DFT (r2SCAN) run on tetragonal Zn2AgMg5 (I4/mcm) finished: E_hull = 47 meV atom⁻¹, E_coh per atom = 1.88 eV per atom, electronic DOS g(E_F) = 0.26 per eV per atom, Sommerfeld constant without mass enhancement = 4.96 mJ/(mol K²), theoretical density = 3.85 g/cm³
DFT (r2SCAN) run on Y10Ge3Bi3 (P-62m) finished: E_hull = 51 meV atom⁻¹, E_coh per atom = 4.59 eV per atom, electronic DOS g(E_F) = 0.66 per eV per atom, Sommerfeld constant without mass enhancement = 24.8 mJ/(mol K²), theoretical density = 6.63 g/cm³, heat of formation with spin-orbit effects included = -0.848 eV per atom
DFT (r2SCAN) run on hexagonal Al2CuHf6 (P-62m) finished: E_hull = 13 meV atom⁻¹, E_coh per atom = 5.74 eV per atom, electronic DOS g(E_F) = 0.72 per eV per atom, Sommerfeld constant without mass enhancement = 15.30 mJ/(mol K²), theoretical density = 11.14 g/cm³, heat of formation with spin-orbit effects included = -0.274 eV per atom
PBEsol+DMFT run on tetragonal Cu3RuMg4 (P4/mmm) finished: coefficient of the T-linear term in the electronic heat capacity = 6.880 mJ/(mol K²)
DFT (r2SCAN) run on orthorhombic Ta5Zr (Cmmm) finished: E_hull = 102 meV atom⁻¹, E_coh per atom = 7.48 eV per atom, electronic DOS g(E_F) = 1.40 per eV per atom, Sommerfeld constant without mass enhancement = 19.86 mJ/(mol K²), theoretical density = 14.68 g/cm³, heat of formation with spin-orbit effects included = 0.091 eV per atom
DFT (r2SCAN) run on orthorhombic NbScB4 (Immm) finished: E_hull = 16 meV atom⁻¹, E_coh per atom = 6.83 eV per atom, electronic DOS g(E_F) = 0.13 per eV per atom, Sommerfeld constant without mass enhancement = 1.80 mJ/(mol K²), theoretical density = 5.30 g/cm³
DFT (r2SCAN) run on hexagonal Al3Rh (P6_3/mmc) finished: E_hull = 5 meV atom⁻¹, E_coh per atom = 4.75 eV per atom, electronic DOS g(E_F) = 0.17 per eV per atom, Sommerfeld constant without mass enhancement = 1.56 mJ/(mol K²), theoretical density = 5.03 g/cm³
PBEsol+DMFT run on tetragonal Al4Ti2Zr (I4/mmm) finished: coefficient of the T-linear term in the electronic heat capacity = 14.420 mJ/(mol K²)
r2SCAN+rVV10 run on KSn2I6 (C2/m) finished: E_hull = 64 meV atom⁻¹, E_coh per atom = 2.53 eV per atom, electronic DOS g(E_F) = 0.13 per eV per atom, Sommerfeld constant without mass enhancement = 2.88 mJ/(mol K²), theoretical density = 4.30 g/cm³, heat of formation with spin-orbit effects included = -0.679 eV per atom
DFT (r2SCAN) run on ScCo8 (I4/mmm) finished: E_hull = 86 meV atom⁻¹, E_coh per atom = 4.65 eV per atom, electronic DOS g(E_F) = 0.50 per eV per atom, Sommerfeld constant without mass enhancement = 10.53 mJ/(mol K²), theoretical density = 8.11 g/cm³
DFT (r2SCAN) run on HgAsO3 (P-31m) finished: vib. entropy (50 K) = 21.0 J/(mol K), vib. entropy (100 K) = 43.0 J/(mol K), vib. entropy (200 K) = 81.5 J/(mol K), vib. entropy (298 K) = 114.0 J/(mol K), vib. entropy (600 K) = 187.0 J/(mol K), vib. entropy (1000 K) = 247.0 J/(mol K)
r2SCAN+rVV10 run on CdSb2 (P-3m1) finished: E_hull = 108 meV atom⁻¹, E_coh per atom = 2.25 eV per atom, electronic DOS g(E_F) = 0.41 per eV per atom, Sommerfeld constant without mass enhancement = 2.91 mJ/(mol K²), theoretical density = 7.13 g/cm³, heat of formation with spin-orbit effects included = 0.055 eV per atom
DFT (r2SCAN) run on Ba(N3)2 (P21/m) finished: vib. entropy (50 K) = 18.9 J/(mol K), vib. entropy (100 K) = 58.8 J/(mol K), vib. entropy (200 K) = 122.5 J/(mol K), vib. entropy (298 K) = 167.3 J/(mol K), vib. entropy (600 K) = 259.7 J/(mol K), vib. entropy (1000 K) = 336.7 J/(mol K)
PET-OMAD-S (machine-learned potential) run on stannite SnCdCu2Se4 finished: lowest zone-center optical phonon frequency (negative if imaginary) = 46.53 1/cm, isotropically averaged linear thermal expansion coefficient (TEC) at room temperature = 6.339 ppm/K, heat-capacity-weighted average of the mode Grüneisen parameters at room temperature = 0.687, C_p(300 K) = 192.24 J/(mol K), S at 298.15 K = 324.96 J/(mol K)
r2SCAN, harmonic, at constant volume run on monoclinic GaAlO3 (C2/m) finished: isochoric heat capacity at 298 K from r2SCAN harmonic lattice dynamics = 85.0 J/(mol K)
DFT (r2SCAN) run on tetragonal RuMnTaHf (P4mm) finished: E_hull = 91 meV atom⁻¹, E_coh per atom = 6.37 eV per atom, electronic DOS g(E_F) = 0.19 per eV per atom, Sommerfeld constant without mass enhancement = 1.76 mJ/(mol K²), theoretical density = 13.79 g/cm³, heat of formation with spin-orbit effects included = -0.418 eV per atom
a learned potential, harmonic, on a structure that the potential relaxed and DFT didn't run on tetragonal Sc5As4Se (I4/m) finished: edge ratio ν_high/ν_low of the lowest-lying vibrational band gap predicted by an ML potential (1 for a gapless spectrum) = 1, MLIP zero-point energy E_ZPE = 35.0 meV atom⁻¹, vibrational entropy at 298 K by a learned potential = 297 J/(mol K)
DFT (r2SCAN) run on monoclinic Cu3PdNi4 (P2/c) finished: E_hull = 89 meV atom⁻¹, E_coh per atom = 4.26 eV per atom, electronic DOS g(E_F) = 0.88 per eV per atom, Sommerfeld constant without mass enhancement = 16.48 mJ/(mol K²), theoretical density = 9.61 g/cm³
PBEsol+DMFT run on tetragonal AlCuIrNb (P4_2/mmc) finished: coefficient of the T-linear term in the electronic heat capacity = 6.328 mJ/(mol K²)
PBEsol+DMFT run on D022 Ni3W finished: coefficient of the T-linear term in the electronic heat capacity = 8.380 mJ/(mol K²)
DFT (PBEsol) run on CaCd2Sb2 (C2/m) finished: isotropically averaged linear thermal expansion coefficient (TEC) at room temperature = 14.49 ppm/K, heat-capacity-weighted average of the mode Grüneisen parameters at room temperature = 1.347, C_p(300 K) = 123.80 J/(mol K), S at 298.15 K = 228.85 J/(mol K)
PBEsol+DMFT run on hexagonal Rh2Cr (P6_3/mmc) finished: coefficient of the T-linear term in the electronic heat capacity = 7.038 mJ/(mol K²)
DFT (r2SCAN) run on tetragonal Pd2La2Sb (P4/mbm) finished: E_hull = 78 meV atom⁻¹, E_coh per atom = 4.77 eV per atom, electronic DOS g(E_F) = 0.67 per eV per atom, Sommerfeld constant without mass enhancement = 7.85 mJ/(mol K²), theoretical density = 8.22 g/cm³, heat of formation with spin-orbit effects included = -1.051 eV per atom
PBEsol+DMFT run on VMoP2 (P-3m1) finished: coefficient of the T-linear term in the electronic heat capacity = 5.740 mJ/(mol K²)